Computed values

## ZrSnS4 (I-4m2)
PET-OMat-S (machine-learned potential) results
unit cell volume (Z = 2): 318.3 Å³

## KRb3Tl2I6 (C2)
PET-MAD-S 1.6 (machine-learned potential) results
unit cell volume: 1133 Å³
number of formula units Z: 2

## Cu2CdO4 (I41/a)
PBEsol results
unit cell volume: 298.2 Å³
number of formula units Z: 4

## CsV3O6(TeO3)2 (P63)
r2SCAN results
unit cell volume: 520.6 Å³
number of atoms in the cell: 36

## Sc4ZrRh (P4/mmm)
HISS results
unit cell volume (Z = 1): 134.0 Å³

## Pt2Ti2SiGe (P4mm)
r2SCAN results
unit cell volume: 93.77 Å³
number of formula units Z: 1

## TiPt2 (Cmcm)
PBEsol results
unit cell volume (12 atoms): 181.5 Å³
volume per atom: 15.12 Å³

## NaYF4 (Pmn21)
PBE results
unit cell volume (Z = 2): 158.4 Å³
volume per atom: 13.20 Å³

## A15 Nb3Pb (Pm-3n)
PBEsol results
unit cell volume: 149.1 Å³
number of atoms in the cell: 8
volume per atom: 18.64 Å³

## Cu2CdSnO4 (P-3m1)
PET-OMat-S (machine-learned potential) results
unit cell volume (8 atoms): 120.8 Å³

## Sc8Si3C3 (C2)
PBEsol results
unit cell volume: 463.8 Å³
number of atoms in the cell: 28

## ScInPbI6 (P312)
SevenNet-l3i5 (machine-learned potential) results
unit cell volume: 423.9 Å³
number of formula units Z: 1
volume per atom: 47.10 Å³